First-principles data

When Sc2Ru3Al in Cmmm, no. 65 is calculated with r2SCAN+SOC, the unit cell volume is 183.3 Å³ and the number of formula units Z is 2.
When K2WO4 in C2/m, no. 12 is calculated with r2SCANh, the unit cell volume (Z = 4) is 509.6 Å³.
We ran TPSS on CuGaAl in I4mm, no. 107 and found that its unit cell volume is 87.04 Å³ and its number of atoms in the cell is 6.
We ran rVV10 on VMoS4 in C2/m, no. 12 and found that its unit cell volume (12 atoms) is 215.8 Å³.
We ran r²SCAN on KCuHfSe3 in P21/m, no. 11 and found that its unit cell volume is 303.1 Å³ and its number of atoms in the cell is 12.
We ran r2SCAN-L on Mg2PtSn in P63/mmc, no. 194 and found that its unit cell volume (8 atoms) is 156.7 Å³.
When Ti3AuC in P21/m, no. 11 is calculated with r²SCAN, the unit cell volume (Z = 2) is 146.8 Å³.
When CrB-type NbB in Cmcm is calculated with PET-MAD-S 1.6 (machine-learned potential), the unit cell volume (8 atoms) is 91.81 Å³.
We ran PET-OMAD-S (machine-learned potential) on LaScZn2 in P4/mmm, no. 123 and found that its unit cell volume (4 atoms) is 84.40 Å³ and its volume per atom is 21.10 Å³.
We ran r²SCAN on tetragonal garnet CaGeO3 and found that its unit cell volume (160 atoms) is 1938 Å³.
We ran r2SCANh on FeBr2 in P-3m1, no. 164 and found that its unit cell volume (Z = 1) is 80.04 Å³.
We ran HSE06 on SnSe2 in I-42d, no. 122 and found that its unit cell volume is 403.2 Å³ and its number of atoms in the cell is 12.